- RbLiBr2 (space group P4/nmm): HSE06 cell volume 252.0 Å³, number of formula units Z 2, volume per atom 31.50 Å³